Computed values

Na2Cu2NpS4 (C2/m); HSE06; computed VBM–CBM gap: 1.4 eV
CsAgCo2Cl8 (P1, no. 1); HSE06; computed VBM–CBM gap: 1.7 eV
ScTa2S6 (P-31m, no. 162); r2SCAN+rVV10; computed VBM–CBM gap: 0.0 eV
KInBr3 (R3), on the lattice of KInCl3; evGW0@r2SCAN; computed VBM–CBM gap: 2.6 eV
U2O2Se (P-3m1, no. 164); HSE06; computed VBM–CBM gap: 0.2 eV
Cu2As2SeS (Pmc21), 1 + 1 superlattice; LDA; computed VBM–CBM gap: 0.0 eV
CdHg3ZnSe5 (Imm2); HSE06; computed VBM–CBM gap: 0.5 eV
Cu2(SeO3)2·H2O (P2_1/c, no. 14); HSE06; computed VBM–CBM gap: 3.7 eV
CsTl3In2I6 (C2/m, no. 12); r2SCAN+rVV10; computed VBM–CBM gap: 2.1 eV
Ra2MnThO6 (Fm-3m, no. 225); HSE06; computed VBM–CBM gap: 3.8 eV
Ca3Ge0.476Sn0.524O (Pm-3m, no. 221), random alloy; HSE06; computed VBM–CBM gap: 0.4 eV
SrAg2GeS2Se2 (C2, no. 5); HSE06; computed VBM–CBM gap: 1.1 eV
FeGa2(PO4)3 (C2, no. 5); HSE06; computed VBM–CBM gap: 4.5 eV
Ba6AuO2 (C2/c, no. 15); HSE06; computed VBM–CBM gap: 0.0 eV
Fe2Pt3Pd7 (C2/m, no. 12), +3.6% shear strain between [010] and [100]; HSE12s; computed VBM–CBM gap: 0.0 eV
GaAl3InBAs6 (Cm, no. 8); HSE06; computed VBM–CBM gap: 0.9 eV
CsCuAs (C2/m, no. 12); HSE06; computed VBM–CBM gap: 0.0 eV
U2BiN2 (I4/mmm, no. 139), +0.8% biaxial strain in the (001) plane; PBEsol; computed VBM–CBM gap: 0.0 eV
V3S2Te4 (P3m1, no. 156); HSE06; computed VBM–CBM gap: 0.0 eV
VCoRuSn (F-43m, no. 216); HSE06; computed VBM–CBM gap: 0.6 eV
AlGa2NO7 (Cm, no. 8); r2SCAN; computed VBM–CBM gap: 3.0 eV
Ba2GaAl (R3m); HSE06; computed VBM–CBM gap: 0.0 eV
MnScInTe3 (Cmcm); HSE06; computed VBM–CBM gap: 1.2 eV
LaYBC2 (I4mm, no. 107); r2SCAN; computed VBM–CBM gap: 0.0 eV
BaPdAgIn (R3m); HISS+SOC; computed VBM–CBM gap: 0.0 eV
VFe4AlSi2 (R-3m, no. 166); HSE06; computed VBM–CBM gap: 1.4 eV
Hf2S3 (C2/m); HSE06; computed VBM–CBM gap: 0.0 eV
Rb5PaSe5 (C2/m); HSE06; computed VBM–CBM gap: 2.6 eV
antipolar orthorhombic ZrO2; HSE06; computed VBM–CBM gap: 5.2 eV [measured: ZrO2 (phase not stated): band gap = 5.8 eV]
SrLaCuSbO6 (Pc, no. 7); HSE06; computed VBM–CBM gap: 3.7 eV
CdPbSe2 (Pmc2_1, no. 26); LDA; computed VBM–CBM gap: 0.8 eV
TiNbGaN (P-6m2, no. 187); r2SCAN; computed VBM–CBM gap: 0.0 eV